Simulation summary

r²SCAN gives GaAu6Mg2 [No. 136] a cell volume V (Z = 2) of 307.6 Å³. GGA-PBEsol gives BaCoIrAs2 [F222] (remark: doubtful: it relaxed to a cell whose proportions differ from the given one's by over 8%) a cell volume (20 atoms) of 395.9 Å³ and a volume per atom of 19.79 Å³. r²SCAN predicts that Ge3Si [P-4m2] has a cell volume of 88.16 Å³ and a number of atoms in the cell of 4. DFT-LDA predicts that B1 InN has a unit-cell volume (8 atoms) of 99.27 Å³ and a volume per atom of 12.41 Å³.